First-principles data

Formula & Space group & System & Functional & Remark & Result \\
\hline
rhombohedral Bi$_{2}$S$_{3}$ & R-3c, No. 167 & p-type conduction & r2SCAN + spin-orbit coupling & The undoped crystal's own electrons and holes change the coefficient by 10 μV/K or more up to 10¹⁸ per cm³ at 600 K and up to 10¹⁹ at 900 K, and the second set's often at heavier doping and lower temperature too. Those values hang on the gap, and on giving electrons and holes the same relaxation time. r2SCAN usually makes a gap too narrow. HSE06 gives these bands a gap of 0.86 eV & (S²σ/τ)_max at T = 300 K 5.1 ×10¹⁰ W/(m K² s); (S²σ/τ)_max at T = 600 K 11 ×10¹⁰ W/(m K² s); (S²σ/τ)_max at T = 900 K 18 ×10¹⁰ W/(m K² s) \\
tetragonal Ti$_{5}$GaSi$_{2}$ & I4/mcm, No. 140 & - & r2SCAN & - & N_3d(E$_{F}$) of Ti in states/(eV·Ti atom) 0.92; N_4s(E$_{F}$) of Ga in states/(eV·Ga atom) 0.013; N_4p(E$_{F}$) of Ga in states/(eV·Ga atom) 0.17; N_3p(E$_{F}$) of Si in states/(eV·Si atom) 0.068 \\
monoclinic CaMg(AsO$_{4}$)F & C2/c, No. 15 & for T = 300 K & r2SCAN & - & median heat-carrier MFP 3.5 nm; κ-weighted median phonon speed 2.8 km/s; median phonon lifetime (heat-carrying modes) 1.3 ps \\
trigonal Zr$_{2}$S$_{3}$Se & P-3m1, No. 164 & - & rVV10 & - & E$_{form}$ -1.60 eV per atom \\
orthorhombic ScOCl & Pmmn, No. 59 & - & r2SCAN+rVV10 shifted to the HSE06 gap & - & n(0) 1.85; high-frequency dielectric constant ε$_{∞}$ 3.42; real refractive index (589 nm) 1.88; birefringence Δn at long wavelengths 0.100; birefringence Δn at 589 nm 0.109; Abbe's number 38 \\
hexagonal RbPaPo$_{3}$ & P6$_{3}$/mmc, No. 194 & - & r2SCAN+rVV10 & - & imaginary part of the interband dielectric function at 0.5 eV 1.4; imaginary part of the interband dielectric function at 0.75 eV 3.4; imaginary part of the interband dielectric function at 1 eV 6.5; imaginary part of the interband dielectric function at 1.25 eV 4.9; imaginary part of the interband dielectric function at 1.5 eV 9.3; imaginary part of the interband dielectric function at 2 eV 7.5 \\
hexagonal Ba$_{3}$Ca$_{3}$As$_{2}$P$_{4}$ & P-62m, No. 189 & neutral interstitial O atom ($\mathrm{O_{i}}$), 36-atom simulation cell & r2SCAN & - & maximum displacement of a host atom from its unrelaxed position 0.227 Å \\
Ti8Co2CuC8 & I4/mmm & - & r2SCAN & - & K$_{0}$ 232 GPa \\